First-principles data

With DFT-r2SCAN, we obtain for BaCaIrGa in R3m a unit cell volume (hexagonal axes) of 393.0 Å³ and a number of formula units Z of 3.